{"compound": "orthorhombic Y3WC3", "space_group": "Cmcm", "method": "r2SCAN", "states at Fermi level with spin-orbit coupling [per eV per atom]": 0.31, "cohesive energy with spin-orbit coupling [eV/atom]": 6.57}
{"compound": "rhombohedral Na4Np3TcN8", "space_group": "R-3m", "method": "r2SCAN", "states at Fermi level with spin-orbit coupling [per eV per atom]": 0.25}
{"compound": "tetragonal Sr2CaAg3Bi4", "space_group": "P-4m2", "method": "r²SCAN+rVV10", "states at Fermi level with spin-orbit coupling [per eV per atom]": 0.15}
{"compound": "orthorhombic ThGe2", "space_group": "Cmcm", "method": "r2SCAN", "states at Fermi level with spin-orbit coupling [per eV per atom]": 0.32}
{"compound": "hexagonal Gd5Sb3", "space_group": "P6_3/mcm", "method": "r²SCAN+rVV10", "states at Fermi level with spin-orbit coupling [per eV per atom]": 0.46}
{"compound": "skutterudite FeSb3", "method": "r2SCAN", "states at Fermi level with spin-orbit coupling [per eV per atom]": 0.17}
{"compound": "monoclinic Er3Cu4Sn4", "space_group": "C2/m", "method": "r2SCAN", "states at Fermi level with spin-orbit coupling [per eV per atom]": 0.21}
{"compound": "hexagonal ScPt2In", "space_group": "P6_3/mmc", "method": "r2SCAN", "states at Fermi level with spin-orbit coupling [per eV per atom]": 0.49}
{"compound": "hexagonal Sc4C2SbSe", "space_group": "P-6m2", "method": "r2SCAN", "states at Fermi level with spin-orbit coupling [per eV per atom]": 0.18}
{"compound": "monoclinic Na3LiSb2Se6", "space_group": "C2/m", "method": "r2SCAN", "states at Fermi level with spin-orbit coupling [per eV per atom]": 0.41}
{"compound": "orthorhombic Ir4AgB3", "space_group": "Pmmm", "method": "r2SCAN", "states at Fermi level with spin-orbit coupling [per eV per atom]": 0.35}
{"compound": "monoclinic Au3GeP7", "space_group": "P2_1/m", "method": "r2SCAN", "states at Fermi level with spin-orbit coupling [per eV per atom]": 0.07}
{"compound": "orthorhombic NiTa4Te4", "space_group": "Pbam", "method": "r²SCAN+rVV10", "states at Fermi level with spin-orbit coupling [per eV per atom]": 0.75}
{"compound": "tetragonal ThSnS", "space_group": "P4/nmm", "method": "r2SCAN", "states at Fermi level with spin-orbit coupling [per eV per atom]": 0.34}
{"compound": "monoclinic PtAgSb6", "space_group": "C2/m", "method": "r²SCAN+rVV10", "states at Fermi level with spin-orbit coupling [per eV per atom]": 0.43}
{"compound": "Y2IrPd", "space_group": "Fm-3m", "method": "r2SCAN", "states at Fermi level with spin-orbit coupling [per eV per atom]": 0.47}